Computed values

Task: estimate the r2SCAN meta-GGA result for Ba6HfO8 in No. 225.
Answer: G 41.7 GPa, Young's modulus of elasticity 107 GPa, ν 0.28, mass density 6.03 g/cc, modulus of hydrostatic compression 80.5 GPa and A_U 0.00

Q: What does HSE06 hybrid DFT give for BiO6PdSr2 in No. 14?
A: The calculated E_g (with SOC) is 0.00 eV.

Q: What does r2SCAN+rVV10 give for PbO(001) (litharge structure) covered by Ag(001) (remark: this method failed a lab check: a work of adhesion's change between two substrates)?
A: The ideal work of separation (W_sep) is 0.620 J/m^2, the W_ad (capped at 2γ_metal) is 0.622 J/m^2 and the Young–Dupré contact angle is 121 deg.

Task: estimate the r2SCAN meta-GGA result for Bi4Pd3PtY4 in No. 215.
Answer: formation energy per atom -1.1 eV atom⁻¹

Task: estimate the r2SCAN meta-GGA result for the α-Ga2O3(0001)/HfRh interface.
Answer: specific interface energy γ_i -2.75 J/m^2

Task: estimate the DFT (PBEsol) result for UV2 in No. 227.
Answer: near-Fermi-level density of states (DOS, window half-width ≈ 0.2 eV) 1.942 states/eV per atom, Hill-averaged shear modulus G_H 46.59 GPa, VRH Young's modulus 127.5 GPa, VRH Poisson's ratio 0.368, polycrystalline longitudinal elastic wave velocity v_l 4.289 km s⁻¹ and S-wave velocity of the polycrystalline material 1.962 km s⁻¹

Q: What does PBEsol+D3(BJ) give for C4H12F4O2Se2Sn2 in No. 2 (uniaxial [100] strain of +2.4%) (remark: doubtful: the cell may not be fully relaxed)?
A: The hole effective mass (harmonic mean over directions) is 2.474 mₑ.

Task: estimate the r2SCAN+rVV10 result for In8Bi7Sb in F-43m.
Answer: mass density 6.94 g/cc, decomposition energy ΔE_d (compound minus competing phases) 2 meV/atom, cohesive energy of the solid 2.67 eV atom⁻¹ and DOS at the Fermi level 0.02 per eV per atom

Task: estimate the DFT (PBEsol) result for Ag2P4Sr in No. 139.
Answer: lowest zone-centre optic mode frequency (negative when imaginary) 36.35 cm⁻¹

Q: What does r2SCAN+U give for Ca2MnO6Sb in No. 11?
A: The average net Bader charge per Ca atom is 1.61 e, the average net Bader charge per Mn atom is 1.84 e, the average net Bader charge per Sb atom is 3.06 e and the average net Bader charge per O atom is -1.35 e.

Task: estimate the DFT (PBEsol) result for HfRu2Si2 in I4/mmm.
Answer: c33 337.4 GPa, c44 69.16 GPa, VRH Poisson's ratio 0.325, polycrystalline longitudinal elastic wave velocity v_l 5.797 km s⁻¹, S-wave velocity of the polycrystalline material 2.954 km s⁻¹ and Debye characteristic temperature from elastic data 398.1 K

Task: estimate the DD-RSH-CAM result for a Te-site vacancy in CdInSbTe in No. 160 (remark: further charges may be stable).
Answer: (2+/0) charge transition level above the VBM 0.59 eV and (2+/0) charge transition level below the CBM 0.39 eV

Task: estimate the r2SCAN meta-GGA result for BaAg2Ga5 in Immm.
Answer: ρλ along the worst axis 17.7 ×10⁻¹⁶ Ω m²

Task: estimate the r2SCAN meta-GGA result for Co8AgPd in C2/m.
Answer: volume 12 A^3/atom

Task: estimate the r2SCAN meta-GGA result for Ga2Ru in No. 70.
Answer: bandgap pressure coefficient α_P 2.4 meV/GPa, calculated volume deformation potential of the band gap a_V -0.42 eV, calculated volume deformation potential of the minimum direct band gap -1.91 eV and modulus of hydrostatic compression 176 GPa

Task: estimate the r2SCAN meta-GGA result for Ba3CuO9Te2 in No. 164.
Answer: elastic stiffness constant C11 197 GPa, elastic stiffness constant C12 87.8 GPa, elastic stiffness constant C13 71.0 GPa, elastic stiffness constant C33 221 GPa, elastic stiffness constant C44 35.7 GPa and elastic stiffness constant C14 23.6 GPa